First-principles data

| crystal | method | high-frequency dielectric constant calculated with r2SCAN | expt. |
|---|---|---|---|
| zinc-blende gallium arsenide | r2SCAN, on the structure from r2SCAN+rVV10 | 11.46 | electronic permittivity = 10.92 |